First-principles data

Q: What does RPBE give for the (110) surface of Fe2Ni5Ga (Fmmm)?
A: The DFT-RPBE adsorption energy E_ad of molecularly adsorbed H2O is -0.20 eV.